First-principles data

formula & space group & method & result \\
\hline
HfLi$_3$Se$_8$Y$_3$ & R$\bar{3}$m & r²SCAN + spin-orbit coupling & spin splitting of the valence band 0.00 meV; VB spin-splitting coefficient α 0.00 eV Å; Δ$_{SO}$ (conduction band) 0.075 eV; SOC-induced conduction-band spin splitting 0.00 meV; conduction-band spin-splitting constant α 0.00 eV Å \\
As$_2$C$_4$F$_{18}$N$_2$Zn & P2$_1$/c & r²SCAN + spin-orbit coupling & spin splitting of the valence band 0.00 meV; VB spin-splitting coefficient α 0.00 eV Å; SOC-induced conduction-band spin splitting 0.00 meV; conduction-band spin-splitting constant α 0.00 eV Å \\
Cl$_8$Ga$_2$InTl & P$\bar{3}$ & r²SCAN + spin-orbit coupling & spin splitting of the valence band 0.00 meV; VB spin-splitting coefficient α 0.00 eV Å; SOC-induced conduction-band spin splitting 0.00 meV; conduction-band spin-splitting constant α 0.00 eV Å \\
AgCl$_4$LiSn & Imma & r²SCAN + spin-orbit coupling & spin splitting of the valence band 0.00 meV; VB spin-splitting coefficient α 0.00 eV Å; SOC-induced conduction-band spin splitting 0.00 meV; conduction-band spin-splitting constant α 0.00 eV Å \\
Br$_5$Ca$_2$Fr$_3$I$_2$ & I4/mmm & r²SCAN + spin-orbit coupling & spin splitting of the valence band 0.00 meV; VB spin-splitting coefficient α 0.00 eV Å; SOC-induced conduction-band spin splitting 0.00 meV; conduction-band spin-splitting constant α 0.00 eV Å \\
C2H8Ag2ClN5O3S2 & P-1 & r²SCAN + spin-orbit coupling & spin splitting of the valence band 0.00 meV; VB spin-splitting coefficient α 0.00 eV Å; SOC-induced conduction-band spin splitting 0.00 meV; conduction-band spin-splitting constant α 0.00 eV Å \\
CaGaHSi & P3m1 & r²SCAN + spin-orbit coupling & spin splitting of the valence band 0.00 meV; VB spin-splitting coefficient α 0.07 eV Å; SOC-induced conduction-band spin splitting 0.00 meV; conduction-band spin-splitting constant α 0.18 eV Å \\
NaAg3S2 & Fd-3m & r²SCAN + spin-orbit coupling & spin splitting of the valence band 0.00 meV; VB spin-splitting coefficient α 0.00 eV Å; SOC-induced conduction-band spin splitting 0.00 meV; conduction-band spin-splitting constant α 0.00 eV Å \\